First-principles data

According to r2SCAN + spin-orbit coupling, strontium sulfoapatite (Sr₁₀P₆O₂₄S) has a valence-band spin-splitting energy of 0.00 meV, a valence-band spin-splitting coefficient α of 0.00 eV Å, a conduction band spin-splitting energy of 0.00 meV and a conduction-band spin-splitting coefficient α of 0.00 eV Å.
According to r2SCAN + spin-orbit coupling, GaMgF₅ (Immm, orthorhombic) has a valence-band spin-splitting energy of 0.00 meV, a valence-band spin-splitting coefficient α of 0.00 eV Å, a conduction band spin-splitting energy of 0.00 meV and a conduction-band spin-splitting coefficient α of 0.00 eV Å.
At the r2SCAN + spin-orbit coupling level, RhSO₄F (P1̄, triclinic) shows a valence-band spin-splitting energy of 0.00 meV, a valence-band spin-splitting coefficient α of 0.00 eV Å, a conduction band spin-splitting energy of 0.00 meV and a conduction-band spin-splitting coefficient α of 0.00 eV Å.
At the r2SCAN + spin-orbit coupling level, CsPbVO4 (P21/m) shows a valence-band spin-splitting energy of 0.00 meV, a valence-band spin-splitting coefficient α of 0.00 eV Å, a conduction band spin-splitting energy of 0.00 meV and a conduction-band spin-splitting coefficient α of 0.00 eV Å.
At the r2SCAN + spin-orbit coupling level, CrZnO₄ (P2₁/c, monoclinic) shows a valence-band spin-splitting energy of 0.00 meV, a valence-band spin-splitting coefficient α of 0.00 eV Å, a conduction band spin-splitting energy of 0.00 meV and a conduction-band spin-splitting coefficient α of 0.00 eV Å.
According to r2SCAN + spin-orbit coupling, ZnSrOTe (P6₃mc, hexagonal) has a valence-band spin-splitting energy of 0.00 meV, a conduction band spin-splitting energy of 0.00 meV and a conduction-band spin-splitting coefficient α of 0.24 eV Å.
According to r2SCAN + spin-orbit coupling, Ba2Ca2Bi2S (I4/mmm) has a valence-band spin-splitting energy of 0.00 meV, a valence-band spin-splitting coefficient α of 0.00 eV Å, a conduction band spin-splitting energy of 0.00 meV and a conduction-band spin-splitting coefficient α of 0.00 eV Å.
According to r2SCAN + spin-orbit coupling, AcHCl₂ (P2₁/m, monoclinic) has a valence-band spin-splitting energy of 0.00 meV, a valence-band spin-splitting coefficient α of 0.00 eV Å, a conduction band spin-splitting energy of 0.00 meV and a conduction-band spin-splitting coefficient α of 0.00 eV Å.
At the r2SCAN + spin-orbit coupling level, C11H13N3O3 (P-1) shows a valence-band spin-splitting energy of 0.00 meV, a valence-band spin-splitting coefficient α of 0.00 eV Å, a conduction band spin-splitting energy of 0.00 meV and a conduction-band spin-splitting coefficient α of 0.00 eV Å.
According to r2SCAN + spin-orbit coupling, InRb₂Br₅ (I4mm, tetragonal) has a valence-band spin-splitting energy of 63 meV and a conduction band spin-splitting energy of 0.00 meV.
At the r2SCAN + spin-orbit coupling level, PaBiO₄ (I4₁/amd, tetragonal) shows a valence-band spin-splitting energy of 0.00 meV, a valence-band spin-splitting coefficient α of 0.00 eV Å, a conduction band spin-splitting energy of 0.00 meV and a conduction-band spin-splitting coefficient α of 0.00 eV Å.
According to r2SCAN + spin-orbit coupling, CsRbAuAs (Ama2) has a valence-band spin-splitting energy of 12 meV, a valence-band spin-splitting coefficient α of 0.12 eV Å, a conduction band spin-splitting energy of 0.00 meV and a conduction-band spin-splitting coefficient α of 0.18 eV Å.
At the r2SCAN + spin-orbit coupling level, Ce₂TlCs₃Te₆ (C2/m, monoclinic) shows a valence-band spin-splitting energy of 0.00 meV, a valence-band spin-splitting coefficient α of 0.00 eV Å, a conduction band spin-splitting energy of 0.00 meV and a conduction-band spin-splitting coefficient α of 0.00 eV Å.
At the r2SCAN + spin-orbit coupling level, C₁₀H₁₁MnO₃ (P2₁/m, monoclinic) shows a valence-band spin-splitting energy of 0.00 meV, a valence-band spin-splitting coefficient α of 0.00 eV Å, a conduction band spin-splitting energy of 0.00 meV and a conduction-band spin-splitting coefficient α of 0.00 eV Å.
At the r2SCAN + spin-orbit coupling level, InKBr₄ (Pnna, orthorhombic) shows a valence-band spin-splitting energy of 0.00 meV, a valence-band spin-splitting coefficient α of 0.00 eV Å, a conduction band spin-splitting energy of 0.00 meV and a conduction-band spin-splitting coefficient α of 0.00 eV Å.
According to r2SCAN + spin-orbit coupling, Ni₃Tl₂Se₄ (Fmmm, orthorhombic) has a valence-band spin-splitting energy of 0.00 meV, a valence-band spin-splitting coefficient α of 0.00 eV Å, a conduction band spin-splitting energy of 0.00 meV and a conduction-band spin-splitting coefficient α of 0.00 eV Å.
At the r2SCAN + spin-orbit coupling level, InSe₃ (P1, triclinic) shows a valence-band spin-splitting energy of 24 meV, a conduction band spin-splitting energy of 28 meV and a conduction-band spin-splitting coefficient α of 0.23 eV Å.
According to r2SCAN + spin-orbit coupling, SnTl₄S₄ (P2₁/c, monoclinic) has a valence-band spin-splitting energy of 0.00 meV, a valence-band spin-splitting coefficient α of 0.00 eV Å, a conduction band spin-splitting energy of 0.00 meV and a conduction-band spin-splitting coefficient α of 0.00 eV Å.
At the r2SCAN + spin-orbit coupling level, ordered K₂NaAs₀.₅P₀.₅ (P6̄m2, hexagonal) shows a valence-band spin-splitting energy of 0.00 meV and a conduction band spin-splitting energy of 0.00 meV.
According to r2SCAN + spin-orbit coupling, ordered Ba₁.₅Sr₀.₅ZnWO₆ (R3m, rhombohedral) has a valence-band spin-splitting energy of 0.00 meV and a conduction band spin-splitting energy of 0.00 meV.
According to r2SCAN + spin-orbit coupling, NaAg2RhF6 (R-3) has a valence-band spin-splitting energy of 0.00 meV, a valence-band spin-splitting coefficient α of 0.00 eV Å, a conduction band spin-splitting energy of 0.00 meV and a conduction-band spin-splitting coefficient α of 0.00 eV Å.
At the r2SCAN + spin-orbit coupling level, CuFrO (Cmcm, orthorhombic) shows a valence-band spin-splitting energy of 0.00 meV, a valence-band spin-splitting coefficient α of 0.00 eV Å, a conduction band spin-splitting energy of 0.00 meV and a conduction-band spin-splitting coefficient α of 0.00 eV Å.
According to r2SCAN + spin-orbit coupling, gamma-PdCl₂ has a valence-band spin-splitting energy of 0.00 meV, a valence-band spin-splitting coefficient α of 0.00 eV Å, a conduction band spin-splitting energy of 0.00 meV and a conduction-band spin-splitting coefficient α of 0.00 eV Å.
According to r2SCAN + spin-orbit coupling, CaReO4Cl (C2/m) has a valence-band spin-splitting energy of 0.00 meV, a valence-band spin-splitting coefficient α of 0.00 eV Å, a conduction band spin-splitting energy of 0.00 meV and a conduction-band spin-splitting coefficient α of 0.00 eV Å.
At the r2SCAN + spin-orbit coupling level, ordered inverse spinel SnMg₂O₄ (P4₁22, tetragonal) shows a valence-band spin-splitting energy of 0.00 meV and a conduction band spin-splitting energy of 0.00 meV.
According to r2SCAN + spin-orbit coupling, C₁₆H₂₄Br₂O₈ (P1̄, triclinic) has a valence-band spin-splitting energy of 0.00 meV, a valence-band spin-splitting coefficient α of 0.00 eV Å, a conduction band spin-splitting energy of 0.00 meV and a conduction-band spin-splitting coefficient α of 0.00 eV Å.
At the r2SCAN + spin-orbit coupling level, C₁₂H₈Ag₂FeN₈ (C2/c, monoclinic) shows a valence-band spin-splitting energy of 0.00 meV, a valence-band spin-splitting coefficient α of 0.00 eV Å, a conduction band spin-splitting energy of 0.00 meV and a conduction-band spin-splitting coefficient α of 0.00 eV Å.
At the r2SCAN + spin-orbit coupling level, SnIn₂ZnF₆ (R3̄, rhombohedral) shows a valence-band spin-splitting energy of 0.00 meV, a valence-band spin-splitting coefficient α of 0.00 eV Å, a conduction band spin-splitting energy of 0.00 meV and a conduction-band spin-splitting coefficient α of 0.00 eV Å.
At the r2SCAN + spin-orbit coupling level, ZnCaBaS₃ (Cmcm, orthorhombic) shows a valence-band spin-splitting energy of 0.00 meV, a valence-band spin-splitting coefficient α of 0.00 eV Å, a conduction band spin-splitting energy of 0.00 meV and a conduction-band spin-splitting coefficient α of 0.00 eV Å.
At the r2SCAN + spin-orbit coupling level, ThCuLiSe₃ (Cmcm, orthorhombic) shows a valence-band spin-splitting energy of 0.00 meV, a valence-band spin-splitting coefficient α of 0.00 eV Å, a conduction band spin-splitting energy of 0.00 meV and a conduction-band spin-splitting coefficient α of 0.00 eV Å.
At the r2SCAN + spin-orbit coupling level, KNaSO4 (P3m1) shows a valence-band spin-splitting energy of 0.00 meV and a conduction band spin-splitting energy of 0.00 meV.
At the r2SCAN + spin-orbit coupling level, K₃SeBrF₆ (P4/mbm, tetragonal) shows a valence-band spin-splitting energy of 0.00 meV, a valence-band spin-splitting coefficient α of 0.00 eV Å, a conduction band spin-splitting energy of 0.00 meV and a conduction-band spin-splitting coefficient α of 0.00 eV Å.